We ran r2SCAN+U on Mn3Fe2Ge3O12 (Ia-3d) and found that its E_form is -1.9 eV/atom.

We ran HSEsol on rhombohedral HgCdSeS (R3m) and found that its E_form is -0.5 eV/atom.